First-principles data

* BaThAlP₃ (barium thorium aluminum phosphide) in Pnma: r²SCAN unit cell volume 595.4 Å³, number of atoms in the cell 24